Calculated properties

AMSET without the carriers' screening of phonons (r2SCAN's bands fitted to HSE06's, with spin-orbit coupling) predicts that CdSb$_{2}$I$_{2}$ (R$\bar{3}$m) (temperature: 900, bands: hse06, carriers: electrons, doping: 19) has an n-type Seebeck coefficient S (10¹⁹ cm⁻³, 900 K, AMSET) of -437 μV/K, an AMSET power factor at 900 K and optimal electron doping of 12.7 μW/(cm K²), an AMSET-calculated best-axis power factor (PF) at 900 K, maximized over electron concentration of 18.0 μW/(cm K²), an AMSET n-type PF_best/PF_worst at 900 K and the optimal doping for the best axis of 8.2 and a maximum figure of merit zT under electron doping at 900 K using an assumed lattice thermal conductivity of 0.79.